At the r²SCAN level, monoclinic LaPdGa11 [C2/m] shows a plasma frequency of 5.55 eV, a r.m.s. Fermi speed of 7.75 ×10⁵ m/s, an interconnect figure of merit ρλ of 13.3 ×10⁻¹⁶ Ω m², a lowest free-carrier plasma energy of 4.97 eV, a largest principal plasma frequency of 6.01 eV and a figure of merit ρλ along the optimal transport axis of 11.9 ×10⁻¹⁶ Ω m².
At the r²SCAN level, LaRhPd4 [Cmmm] shows a plasma frequency of 4.65 eV, a r.m.s. Fermi speed of 4.46 ×10⁵ m/s, an interconnect figure of merit ρλ of 11.0 ×10⁻¹⁶ Ω m², a lowest free-carrier plasma energy of 3.68 eV, a largest principal plasma frequency of 5.34 eV and a figure of merit ρλ along the optimal transport axis of 8.27 ×10⁻¹⁶ Ω m².